Calculated properties

When BaPt2Si2 (space group C2/c) is calculated with DFT-r2SCAN, the energy above hull is 0.0 meV/atom, the cohesive energy is 5.58 eV/atom, the states at Fermi level is 0.31 per eV per atom, the unenhanced Sommerfeld coefficient is 3.60 mJ/(mol K²), the density is 9.00 g/cm³ and the formation energy with spin-orbit coupling is -1.021 eV/atom.

We ran DFT-r2SCAN on La5Au2Ge2 (space group Cmce) and found that its energy above hull is 66 meV/atom, its cohesive energy is 4.65 eV/atom, its states at Fermi level is 0.78 per eV per atom, its unenhanced Sommerfeld coefficient is 16.65 mJ/(mol K²), its density is 7.85 g/cm³ and its formation energy with spin-orbit coupling is -0.856 eV/atom.

We ran DFT-r2SCAN on Sc5MnIr6 (space group Immm) and found that its energy above hull is 20 meV/atom, its cohesive energy is 6.50 eV/atom, its states at Fermi level is 0.23 per eV per atom, its unenhanced Sommerfeld coefficient is 6.4 mJ/(mol K²), its density is 12.28 g/cm³ and its formation energy with spin-orbit coupling is -0.973 eV/atom.

We ran r2SCAN, harmonic on GaTi3N2 (space group P63/mmc) and found that its ratio of the lowest phonon gap's upper edge to its lower (1 if there is no gap) by r2SCAN is 1.36, its zero-point energy by r2SCAN is 63.0 meV per atom and its vibrational entropy at 298 K by r2SCAN is 114.6 J/(mol K).

When BaCdO2 (space group Pnma) is calculated with DFT-r2SCAN, the vibrational entropy (50 K) is 12.8 J/(mol K), the vibrational entropy (100 K) is 40.0 J/(mol K), the vibrational entropy (200 K) is 87.2 J/(mol K), the vibrational entropy (298 K) is 121.2 J/(mol K), the vibrational entropy (600 K) is 186.8 J/(mol K) and the vibrational entropy (1000 K) is 237.2 J/(mol K).

We ran PBEsol+DMFT on ZrW2MoC4 (space group C2/m) and found that its electronic heat capacity coefficient γ is 8.216 mJ/(mol K²).

When Tl5Mn3Cl12 (space group P-62m) is calculated with r2SCAN+U+rVV10, the energy above hull is 48 meV/atom, the states at Fermi level is 0.33 per eV per atom, the unenhanced Sommerfeld coefficient is 15.8 mJ/(mol K²), the density is 5.08 g/cm³ and the formation energy with spin-orbit coupling is -1.289 eV/atom.

We ran PBEsol+DMFT at 600 K with a fixed double counting on Lu2Ni9Al (space group Cmmm) and found that its magnetic ions' share of the states at the poorer edge of the gap by DMFT, taken as 0 if there is no gap or a wide band sets it is 0.00 % and its electronic heat capacity coefficient by DMFT is 38 mJ/(mol K²).

We ran DFT-r2SCAN on Li2Mg2NiPtSn2 (space group P-4m2) and found that its energy above hull is 2 meV/atom, its cohesive energy is 3.45 eV/atom, its states at Fermi level is 0.29 per eV per atom, its unenhanced Sommerfeld coefficient is 5.44 mJ/(mol K²), its density is 7.17 g/cm³ and its formation energy with spin-orbit coupling is -0.512 eV/atom.

When Zr2CoNi9 (space group P4/mmm) is calculated with DFT-r2SCAN, the energy above hull is 71 meV/atom, the cohesive energy is 5.07 eV/atom, the states at Fermi level is 0.74 per eV per atom, the unenhanced Sommerfeld coefficient is 21.0 mJ/(mol K²) and the density is 8.78 g/cm³.

When Ca4AuIn3 (space group P4/mmm) is calculated with DFT-r2SCAN, the energy above hull is 23 meV/atom, the cohesive energy is 3.00 eV/atom, the states at Fermi level is 0.49 per eV per atom, the unenhanced Sommerfeld coefficient is 9.20 mJ/(mol K²), the density is 5.40 g/cm³ and the formation energy with spin-orbit coupling is -0.635 eV/atom.

When La2Ni2SnSiN2 (space group P4mm) is calculated with PBEsol+DMFT, the electronic heat capacity coefficient γ is 9.760 mJ/(mol K²).